Li4CrNi3O8 (space group R-3m)
functional: DFT-r2SCAN
remark: another spin order may be lower
magnetic moment: 6.00 μB per formula unit

GaVCSn (space group P3m1, #156)
functional: vdW-DF-cx
magnetic moment: 0.21 μB/formula unit

V2Rh3Pd (space group Cmmm, #65)
functional: DFT-r2SCAN
magnetic moment: 1.6 μB per formula unit

Na4Mn5O10 (space group C2/m, #12)
functional: r²SCAN+U+rVV10
total magnetic moment: 0.00 μB per formula unit

SrIrO4 (space group C2/c)
functional: DFT-r2SCAN
net moment: 0.00 μB/formula unit

CrMoPt6 (space group P-6m2, #187)
functional: PBEsol+SOC
remark: another spin order may be lower
magnetic moment per formula unit: 2.86 μB

Er2SnI2 (space group R-3m, #166)
functional: r²SCAN+rVV10
remark: 4f moments left out
total spin moment: 0.00 μB/formula unit

Mn3Co3Sn2 (space group P-4m2)
functional: WC
remark: another spin order may be lower
total spin moment: 11.93 μB/formula unit

BaSF (space group C2/m, #12)
functional: DFT-PBE
magnetic moment: 0.00 μB per formula unit

MnP-type PtGe (space group Pnma, #62)
functional: r²SCAN+rVV10
net moment: 0.00 μB/formula unit

TiV3O8 (space group C2/m)
functional: MS2
remark: another spin order may be lower
net moment per formula unit: 3.0 μB

KFeO3 (space group R-3, #148)
functional: HSE12
magnetic moment: 0.00 μB per formula unit

BaAu2Se2 (space group I41/amd, #141)
functional: DFT-r2SCAN
net moment per formula unit: 0.00 μB

EuAl2Si2 (space group P-3m1, #164)
functional: DFT-PBEsol
total magnetization: 6.86 μB per formula unit

SrEuPt2Ge6 (space group Amm2, #38)
functional: DFT-HSE06
remark: another spin order may be lower
magnetic moment: 6.97 μB/formula unit

SmAu2Si2 (space group I4/mmm, #139)
functional: HSE12s
remark: other calculations of this phase find no net moment
net magnetic moment: 5.99 μB/formula unit

Ca7H12Cl2 (space group P-6, #174)
functional: DFT-r2SCAN
total magnetic moment: 0.00 μB/formula unit

V3Co4Zn (space group R-3m)
functional: BEEF-vdW
remark: another spin order may be lower
magnetic moment per formula unit: 5.01 μB

CsAgF6 (space group Pa-3, #205)
functional: DFT-r2SCAN
total magnetization: 0.00 μB per formula unit

ZrSiS (space group P4/nmm, #129)
functional: DFT-r2SCAN
total magnetic moment: 0.00 μB/formula unit

Mn3PtP (space group P-4m2)
functional: rev-vdW-DF2
magnetic moment per formula unit: 0.00 μB

RbFeF3 (space group P4/mmm, #123)
functional: r²SCAN+U
total spin moment: 0.00 μB per formula unit

VTcF6 (space group R-3, #148)
functional: PBE+U
total spin moment: 0.00 μB per formula unit

K4Ra2SnAs4 (space group Cc, #9)
functional: DFT-r2SCAN
net moment per formula unit: 0.00 μB